At the vdW-DF-cx level, delafossite CuGaO2 in R-3m shows a cell volume (hexagonal axes, Z = 3) of 134.2 Å³.

According to r2SCAN+rVV10, C2 Cd1 N2 O2 in #164 has a cell volume (7 atoms) of 102.3 Å³.

According to PBEsol, C1 Ge2 Os2 Y2 in #12 has a cell volume of 239.7 Å³ and a number of atoms in the cell of 14.

According to r2SCAN+rVV10, KAg2Cl3 in Immm has a cell volume of 292.8 Å³, a number of formula units Z of 2 and a volume per atom of 24.40 Å³.

According to SevenNet-0 (machine-learned potential), PbSn4SeTe4 in I4/mmm has a cell volume of 647.5 Å³, a number of formula units Z of 2 and a volume per atom of 32.38 Å³.

At the r2SCAN+rVV10 level, Bi2 Ge2 Hg1 in #1 shows a cell volume of 2350 Å³ and a number of formula units Z of 16.

At the PBEsol+U level, CdZn3Se3Te in P3m1 shows a cell volume of 201.6 Å³ and a number of atoms in the cell of 8.

At the PET-MAD-S 1.6+D3(BJ) (machine-learned potential) level, In3 P1 Sb2 in #44 shows a cell volume (Z = 2) of 372.6 Å³.

According to r²SCAN, Ag2ZnRuO4 in C2/c has a cell volume of 814.7 Å³ and a number of formula units Z of 8.

At the PBEsol level, In in I4/mmm shows a cell volume of 51.19 Å³, a number of atoms in the cell of 2 and a volume per atom of 25.60 Å³.

According to SG4, Sc3B4 in Immm has a cell volume of 163.9 Å³ and a number of formula units Z of 2.

According to r2SCANh, Co2 F7 in #1 has a cell volume (9 atoms) of 112.0 Å³ and a volume per atom of 12.45 Å³.

According to PBEsol, InGaTeSe in Ima2 has a cell volume of 425.9 Å³ and a number of atoms in the cell of 16.

According to MACE-MPA-0 (machine-learned potential), LiBiO3 in C2/c has a cell volume of 562.2 Å³ and a number of atoms in the cell of 40.

At the r²SCAN level, Mn3Bi2Sb in P63/mmc shows a cell volume of 281.5 Å³ and a number of atoms in the cell of 12.

According to r²SCAN, Pt4ZnAl3 in I4/mmm has a cell volume of 228.6 Å³ and a number of formula units Z of 2.

At the SevenNet-l3i5 (machine-learned potential) level, Mg2ZnCd3O6 in Cm shows a cell volume of 348.2 Å³, a number of formula units Z of 2 and a volume per atom of 14.51 Å³.

At the r²SCAN level, CaLaCu10 in Pmmm shows a cell volume (12 atoms) of 181.3 Å³.

At the PET-MAD-S 1.6+D3(BJ) (machine-learned potential) level, zinc-blende indium antimonide in #216 shows a cell volume of 275.4 Å³ and a number of formula units Z of 4.

At the r²SCAN level, TiSi (titanium monosilicide) in #65 shows a cell volume (4 atoms) of 57.72 Å³.

According to r2SCAN+rVV10, ε-InSe in P-6m2 has a cell volume of 235.5 Å³ and a number of atoms in the cell of 8.

According to PBEsol, HfNbO4 in C2/m has a cell volume (24 atoms) of 328.2 Å³.

According to PET-MAD-S 1.6 (machine-learned potential), Na1 Si1 Sn1 in #129 has a cell volume (6 atoms) of 156.6 Å³.

At the r²SCAN level, Cu2 O2 Zn1 in #33 shows a cell volume of 240.8 Å³ and a number of atoms in the cell of 20.

At the r²SCAN level, Al3 Ge2 Sr1 in #166 shows a cell volume (hexagonal axes, Z = 9) of 1220 Å³.

According to LDA, B2 N1 Sb1 in #160 has a cell volume (hexagonal axes, 24 atoms) of 279.3 Å³.

According to PBEsol, In2 Se1 Te1 in #99 has a cell volume of 108.9 Å³, a number of formula units Z of 1 and a volume per atom of 27.23 Å³.

According to r²SCAN, Ag3 Al5 in #35 has a cell volume (Z = 2) of 262.5 Å³.

According to r²SCAN, La1 Ni3 O12 Tc4 in #204 has a cell volume of 433.2 Å³ and a number of formula units Z of 2.

At the r2SCAN+rVV10 level, Ca1 Co2 P1 Si1 in #107 shows a cell volume of 140.3 Å³ and a number of formula units Z of 2.

According to r²SCAN, V4Mn3Ni in Pmmm has a cell volume (8 atoms) of 103.9 Å³.

At the r²SCAN level, La2 Pt1 Si2 in #12 shows a cell volume (20 atoms) of 474.6 Å³.